Compound  Space group  Case  Method  Remark  Result
Cd(0001)/1L-Bi<sub>2</sub>Se<sub>3</sub>  -  -  r2SCAN+rVV10  -  energy per unit area to separate the interface into unrelaxed slabs 0.475 J m-2; vertical separation d<sub>z</sub> at the interface 3.025 angstrom; WF of the contact 4.035 eV; ΔE<sub>vac</sub> on adding the sheet 0.541 eV
Se in place of As at the interface of Pd(001) on GaAs(001)  -  1.56×10¹⁴ per cm²  r2SCAN  a lone dopant may differ; an idealized interface; this method failed its lab check on Si and Ge  n-type SBH modulation by the interfacial dopant, relative to the undoped contact -0.16 eV
monoclinic CsSbPo<sub>2</sub>  P2<sub>1</sub>/c  Cs interstitial  HSE06  -  (0/1+) level relative to the valence band maximum 0.75 eV; (0/1+) level's depth below the conduction band minimum 0.00 eV
monoclinic platinum iridium sulfide (PtIrS<sub>4</sub>)  C2/m  -  r2SCAN+rVV10  metallic, and in good metals electrons carry most of the heat  K/μ 1.67; longitudinal speed of sound 4.06 km/s; speed of sound (transverse waves) 2.34 km/s; average speed of sound 2.60 km/s; Debye characteristic temperature 299 K; lower limit of lattice thermal conductivity 0.72 W m-1 K-1
tetragonal Eu-Ag-In compound EuAg<sub>4</sub>In<sub>8</sub>  I4/mmm  -  r2SCAN  -  ⟨ε<sub>2</sub>^inter⟩ (800–2500 nm) 74
tetragonal calcium iron phosphide (CaFe<sub>2</sub>P<sub>2</sub>)  I4/mmm  (001) slab  r2SCAN  -  adsorption energy of the undissociated N<sub>2</sub> molecule with the r²SCAN meta-GGA -0.33 eV
Cu2NbAl  P4/mmm  -  r2SCAN  -  11 component of the elastic stiffness tensor in Voigt notation 194 GPa; 12 component of the elastic stiffness tensor in Voigt notation 149 GPa; 13 component of the elastic stiffness tensor in Voigt notation 141 GPa; 33 component of the elastic stiffness tensor in Voigt notation 195 GPa; 44 component of the elastic stiffness tensor in Voigt notation 122 GPa; 66 component of the elastic stiffness tensor in Voigt notation 77.5 GPa
trigonal Sr-Zn-Bi compound SrZn<sub>2</sub>Bi<sub>2</sub>  P-3m1  -  r2SCAN+rVV10  -  electric field gradient V<sub>zz</sub> at Sr -0.06 ×10²¹ V/m²; η<sub>Q</sub>(Sr) 0.00; magnitude of the Sr quadrupole coupling constant 0.421 MHz; frequency of the uppermost Sr NQR line 0.070 MHz; electric field gradient V<sub>zz</sub> at Zn 0.45 ×10²¹ V/m²; η<sub>Q</sub>(Zn) 0.00
monoclinic strontium thorium neptunium nitride (Sr<sub>3</sub>Th<sub>2</sub>NpN<sub>6</sub>)  C2/m  -  r2SCAN  -  V/N 17.8 Å³ per atom
β-silicon nitride  P6<sub>3</sub>/m  complex formed by substitutional P on the Si site and a N vacancy  HSE06  P_Si–v_N can rearrange into a lower defect  metastable (1+/2+) level relative to the valence band maximum 2.00 eV; metastable (1+/2+) level's depth below the conduction band minimum 3.78 eV; metastable (0/1+) level relative to the valence band maximum 1.48 eV; metastable (0/1+) level's depth below the conduction band minimum 4.30 eV; metastable (1-/0) level relative to the valence band maximum 4.28 eV; metastable (1-/0) level's depth below the conduction band minimum 1.49 eV
rhombohedral ordered Ga<sub>0.5</sub>Al<sub>0.5</sub>P  R3m  substitutional Si on the Al site, in the growth that favours it most  r2SCAN with HSE06 band edges  -  formation energy with the Fermi level at midgap 0.04 eV
cubic Cs<sub>2</sub>KMnF<sub>6</sub>  -  -  HSEsol  -  local spin moment on Mn 3.27 Bohr magnetons
HfTiAs2  P-3m1  -  r2SCAN  -  mean Bader atomic volume of hafnium 14.0 Å^3; mean Bader atomic volume of titanium 10.6 Å^3; mean Bader atomic volume of arsenic 24.8 Å^3
Ba2AuZrTe5  Cmc21  -  r2SCAN+rVV10  -  ρλ product along the least favorable axis 174 ×10⁻¹⁶ Ω m²
half-Heusler HfRhAs  F-43m  (110) surface  r2SCAN  on (110), next to As, Hf and Rh  r2SCAN activation energy for N<sub>2</sub> dissociation from the gas phase 1.50 eV; activation barrier E<sub>a</sub> for N<sub>2</sub>(ads) dissociation calculated with the r2SCAN functional 2.31 eV; r2SCAN transition-state energy for N<sub>2</sub> dissociation 1.500 eV; r2SCAN dissociative adsorption energy of N<sub>2</sub> (adjacent fragments) -0.03 eV
Sc4In2O  I4/mmm  -  r2SCAN  -  V/N 20.5 Å³ per atom
C2H12Br4HgN2O  P21/m  -  r2SCAN+rVV10  -  formation energy relative to the convex hull 71 meV atom⁻¹; E<sub>coh</sub> 3.35 eV/atom; density ρ 3.53 g/cc; formation energy E<sub>f</sub> calculated with spin–orbit coupling (SOC) -0.507 eV/atom
tetragonal barium tungstate  -  -  derived from AMSET without the carriers' screening of phonons (r2SCAN's bands fitted to HSE06's, with spin-orbit coupling), and from the phonons' Boltzmann equation (r2SCAN+U)  -  peak n-type ZT at 900 K with the lattice thermal conductivity scaled from 300 K 0.152
triclinic C<sub>16</sub>H<sub>15</sub>NO<sub>3</sub>S<sub>2</sub>  P-1  -  r2SCAN+rVV10  -  shortest H–N bond length 1.03 angstrom; shortest C–H bond length 1.08 angstrom; C–C nearest-neighbor distance 1.36 angstrom; shortest C–O bond length 1.36 angstrom; shortest O–S bond length 1.44 angstrom; shortest C–S bond length 1.71 angstrom
rhombohedral ordered Cr<sub>2</sub>Se<sub>1.5</sub>S<sub>1.5</sub>  R3  -  r2SCAN and PBEsol+U  signs depend on the cell's orientation  e11 coefficient 0.07 C/m2; e14 coefficient 0.06 C/m2; e15 coefficient 0.00 C/m2; e22 coefficient -0.04 C/m2; e31 coefficient 0.07 C/m2; e33 coefficient -0.06 C/m2
Ti4SiAsN2  P-6m2  -  r2SCAN  -  DOS at E<sub>F</sub> 0.43 per eV per atom
monoclinic PtGeSe<sub>3</sub>  C2/m  free holes  r2SCAN + spin-orbit coupling  The undoped crystal's own electrons and holes change the coefficient by 10 μV/K or more up to 10¹⁸ per cm³ at 900 K, and the second set's often at heavier doping and lower temperature too. Those values hang on the gap, and on giving electrons and holes the same relaxation time. r2SCAN usually makes a gap too narrow. HSE06 gives these bands a gap of 1.34 eV  Seebeck coefficient S at T = 300 K and doping concentration 1e+18 cm⁻³ 490 μV K⁻¹; Seebeck coefficient S at T = 300 K and doping concentration 1e+19 cm⁻³ 294 μV K⁻¹; Seebeck coefficient S at T = 300 K and doping concentration 1e+20 cm⁻³ 116 μV K⁻¹; Seebeck coefficient S at T = 300 K and doping concentration 1e+21 cm⁻³ 24 μV K⁻¹
rhombohedral yttrium gallium aluminum arsenide (Y<sub>2</sub>Ga<sub>2</sub>AlAs<sub>5</sub>)  R3m  -  HSE06  without LO-TO splitting  maximum zone-center phonon frequency (no LO-TO splitting) 360 cm-1
monoclinic yttrium scandium oxide (YSc<sub>3</sub>O<sub>6</sub>)  P2<sub>1</sub>/m  O vacancy, site 2e at 0.47 0.25 0.1  r2SCAN with HSE06 band edges  further charges may be stable  (1+/2+) level relative to the valence band maximum 3.30 eV; (1+/2+) level's depth below the conduction band minimum 0.97 eV; (0/1+) level relative to the valence band maximum 3.91 eV; (0/1+) level's depth below the conduction band minimum 0.36 eV
β-indium monoselenide  P6<sub>3</sub>/mmc  substitutional As on the Se site, in the growth that favours it most  r2SCAN+rVV10 with HSE06 band edges  -  defect formation energy of the 0 charge state for E<sub>F</sub> at the valence band edge 1.38 eV; defect formation energy of the -1 charge state for E<sub>F</sub> at the valence band edge 1.42 eV
rhombohedral manganese palladium copper antimonide (Mn<sub>2</sub>PdCuSb<sub>2</sub>)  R3m  -  r2SCAN  -  elastic shear modulus 35.1 GPa; tensile modulus 93.6 GPa; Poisson's ratio 0.33; density ρ 7.45 g/cc; bulk modulus −V(∂P/∂V) 93.7 GPa; A<sub>U</sub> 0.55
triclinic C<sub>4</sub>N<sub>5</sub>O<sub>3</sub>  P-1  at 4.5 GPa  HSE06+D3(BJ)  -  V/N 10.1 Å³ per atom
monoclinic chromium niobium oxide (CrNb<sub>2</sub>O<sub>6</sub>)  C2/c  at 600 K  r2SCAN+U  -  force from third-order IFCs as % of that from second-order IFCs at classical thermal displacements 21; percent 4-phonon contribution to τ⁻¹ of heat-carrying phonons 13; percentage contribution of tunneling to thermal conductivity 25
orthorhombic CsO(011) on top of tetragonal CuInS<sub>2</sub>(110)  -  -  r2SCAN+rVV10  -  interfacial work of separation 0.376 J m-2; minimum distance across the interface d<sub>min</sub> 3.46 angstrom; interfacial dipole -3.01 eV
cubic Li<sub>6</sub>PO<sub>5</sub>I  F-43m  -  DD-r2SCANH  -  calculated lowest direct bandgap 8.829 eV
monoclinic As<sub>2</sub>SeS<sub>2</sub>  P2<sub>1</sub>/c  -  r2SCAN+rVV10  -  ω<sub>max</sub> 377 cm-1; frequency of the highest longitudinal optical (LO) mode at the Γ point 374 cm-1; average phonon frequency 184 cm-1; Debye temperature from the mean phonon frequency 354 K; largest phonon band gap 29 cm-1; vibrational energy at 0 K 34.3 meV atom⁻¹
monoclinic scandium selenide (Sc<sub>5</sub>Se<sub>2</sub>)  C2/c  (100) slab  r2SCAN  -  vacuum work function 3.21 eV